1. Mn2Si (space group P6_3/mmc): DFT (r2SCAN) absorptive part of the interband relative permittivity at 3 eV 12, absorptive part of the interband relative permittivity at 5 eV 8.2
2. Ra2CuPoO6 (space group I4/mmm): DFT (r2SCAN) abs(m_spin) on Cu (SOC) 0.53 Bohr magnetons
3. Ag2CdSiO4 (space group I-4): DFT (r2SCAN) modulus of elasticity in shear 17 GPa, Young's modulus E 49 GPa
4. Ra2SrHf2O7 (space group I4/mmm): hybrid DFT (HSE06) calculated smallest direct gap 5.269 eV